{"formula": "Ni3Sr4C5", "sg": "C2/m, monoclinic", "xc": "DFT-r2SCAN", "unit-cell volume (Z = 2) [Å³]": 424.8, "volume per atom [Å³]": 17.70}
{"formula": "V5CoPb2", "sg": "P-4m2", "xc": "MACE-MPA-0 (machine-learned potential)", "unit-cell volume [Å³]": 122.2, "number of atoms in the cell": 8, "volume per atom [Å³]": 15.27}
{"formula": "AuGa", "sg": "P4/nmm, tetragonal", "xc": "MACE-MPA-0 (machine-learned potential)", "unit-cell volume [Å³]": 72.76, "number of formula units Z": 2}
{"formula": "Pr6N5", "sg": "C2/m, monoclinic", "xc": "DFT-r2SCAN", "unit-cell volume (22 atoms) [Å³]": 429.4}